Simulation summary

[r2SCAN+rVV10] PbPtCl6 (R-3m): density = 4.81 g/cm³, energy above competing phases = 70 meV/atom, cohesive energy = 3.07 eV/atom
[r2SCAN+rVV10] Th3Si4Cl2 (P-3m1, No. 164): density = 7.01 g/cm³, cohesive energy = 5.75 eV/atom, states at Fermi level = 0.40 per eV per atom